Computed values

Crystal	Symmetry	Functional	Energy above the ground-state hull [meV atom⁻¹]	Cohesive energy per atom [eV per atom]	Total density of states (TDOS) at EF [per eV per atom]	Unenhanced Sommerfeld coefficient γ [mJ/(mol K²)]	Mass per unit volume [g/cm³]	Formation energy E_f calculated with spin–orbit coupling (SOC) [eV per atom]
TaWIr2	Pmma	r²SCAN	51	8.03	0.58	5.48	20.23	-0.490